DFT results

## AlIrBr6 [C2]
r2SCAN+rVV10 results
energy above hull: 0.0 meV/atom
cohesive energy: 3.36 eV/atom
density: 5.47 g/cm³
formation energy with spin-orbit coupling: -0.824 eV/atom

## Sr2Mg3AgSn4 [P-4m2]
DFT-r2SCAN results
resistivity times mean free path along worst axis: 128 ×10⁻¹⁶ Ω m²

## RbMgAgTe2 [I-4m2]
WC results
remark: doubtful
hole mass (harmonic mean over directions): 1.003 m_e

## Rh5Cu [P4/mmm]
DFT-HSE06 results
calculated band gap: 0.00 eV

## GeSb4Se4 [P-3m1]
r2SCAN+rVV10 results
interband ε2 (3 eV): 25
interband ε2 (5 eV): 5.0

## Pd2Pt2Au3 [C2/m]
DFT-r2SCAN results
interband ε2 (0.5 eV): 100
interband ε2 (0.75 eV): 101
interband ε2 (1 eV): 60
interband ε2 (1.25 eV): 40
interband ε2 (1.5 eV): 28
interband ε2 (2 eV): 18

## amorphous Hf39Al21La20Ti20 oxide
r2SCAN+rVV10 results
remark: a learned potential made the glass
harmonic heat capacity (500 K): 0.437 J/(g K)
harmonic heat capacity (600 K): 0.453 J/(g K)

## Li4MoO5 [P-1]
DFT-r2SCAN results
mean phonon frequency (Li): 356 cm-1
mean phonon frequency (Mo): 264 cm-1
mean phonon frequency (O): 443 cm-1

## Mg6CoO8 [Fm-3m]
DFT-HSE06 results
electronic permittivity: 3.50
refractive index: 1.87
birefringence: 0.000
reflectance below the gap: 0.092
electronic polarisability: 15.7 Å³ per formula unit

## CrCo5Al4 [P4/mmm]
DFT-HSE06 results
density of states within about 0.2 eV of the Fermi level: 0.163 states/eV per atom
spin polarisation near the Fermi level: 45.97 %
largest spin moment on one atom: 1.646 μB

## monolayer phosphorene on NbN(100)
r2SCAN+rVV10 results
unrelaxed work of separation: 1.41 J/m²
spacing: 2.77 Å
work function of the contact: 3.28 eV
change of vacuum level on adding the sheet: 0.887 eV

## HfOsWSe6 [P1]
HSE06+D3 results
calculated band gap: 1.01 eV